At the r2SCAN level, Li2CaZn5Fe2O10 in P1 (remark: the magnetic order is undecided) shows a magnetic moment per formula unit of 0.00 μB.

According to r2SCAN, Li12ZnNb14O42 in P1 has a magnetic moment of 0.00 μB per formula unit.